DFT results

formula; symmetry; theory; result
tetragonal copper manganese arsenide; P4/nmm; r²SCAN; "mean Bader basin volume V_Bader of Mn 12.3 Å^3; mean Bader basin volume V_Bader of Cu 11.9 Å^3; mean Bader basin volume V_Bader of As 21.1 Å^3"
PdClF2; P1; r²SCAN; "mean Bader basin volume V_Bader of Pd 12.9 Å^3; mean Bader basin volume V_Bader of Cl 22.6 Å^3; mean Bader basin volume V_Bader of F 13.5 Å^3"